Computed values

- YCoGe in Pnma, (001) surface, ending in Y over Ge: DFT (r2SCAN) work function 2.16 eV
- tetragonal Al2Zn2La in I4/mmm, (001) face, outermost layer Zn, subsurface 2 Al: DFT (r2SCAN) work function 4.10 eV
- BaSn2 in P-3m1, (11-22) surface: DFT (r2SCAN) work function 3.27 eV
- L21 InAu2Sm, (100) face, outermost layer 2 Au, subsurface SmIn: DFT (r2SCAN) work function 4.59 eV
- trigonal Ta5Hf3C6N3 in P-31m, (0001) face: DFT (r2SCAN) work function 3.91 eV
- Y5Ga3 in P63/mcm, (10-12) surface: DFT (r2SCAN) work function 3.44 eV
- monoclinic In5Mg7 in C2/m, (31-3) face: DFT (r2SCAN) work function 3.75 eV
- FeLiSi2O6 pyroxene in C2/c, (001) face, film 9.9 angstroms in thickness: DFT (PBEsol) (remark: not the ground state) work function 6.01 eV
- orthorhombic Al4Cu3Si4 in Ibam, (100) face: DFT (PBEsol) work function 4.25 eV
- L12 Pd3Cr, (111) face: DFT (r2SCAN) work function 4.85 eV
- tetragonal BiSnLa in P4/nmm, (001) face: r2SCAN+rVV10 work function 3.81 eV
- trigonal dizirconium carbide (Zr2C) in P-3m1, (01-13) face: r2SCAN+rVV10 work function 3.38 eV
- orthorhombic V2HfP in Cmcm, (100) face, film 6.7 angstroms in thickness: DFT (r2SCAN) work function 3.56 eV
- orthorhombic OsW in Pmma, (011) face: DFT (r2SCAN) work function 4.71 eV
- rhombohedral SnAg6Mg8 in R-3, (10-11) face, film 12.8 angstroms in thickness: optPBE-vdW work function 4.12 eV
- bcc mercury, (321) face: DFT (r2SCAN) work function 4.33 eV; vs experimental value: Hg (solid, R-3m): work function 4.46 eV (polycrystal, 173 K, photoemission)
- tetragonal FeMoTi2 in P4/mmm, (110) face, film 4.3 angstroms in thickness: DFT (r2SCAN) work function 4.13 eV
- orthorhombic Ga2PtCa in Cmcm, (170) face: DFT (r2SCAN) work function 3.20 eV
- monoclinic ordered Sc2Te0.5Se0.5 in P21/m, (10-1) face, outermost layer Te, subsurface Sc: DFT (r2SCAN) work function 3.16 eV
- cubic RuFe4Nb in F-43m, (100) face, outermost layer half a plane of Ru, subsurface 2 Fe: DFT (r2SCAN) work function 4.37 eV
- trigonal La3P2Te in P-3m1, (10-10) face, outermost layer half a plane of LaTe, subsurface LaP: r2SCAN+rVV10 work function 2.96 eV
- trigonal ordered Zr0.75Ti0.25N in P-3m1, (10-12) face: DFT (r2SCAN) work function 3.78 eV
- monoclinic SnCdSbAs in Cc, (110) face, outermost layer Cd, subsurface As: r2SCAN+rVV10 work function 4.88 eV
- Sc3Ni4Ge4 in Immm, (001) surface, ending in ScGe2 over Sc: DFT (r2SCAN) work function 4.43 eV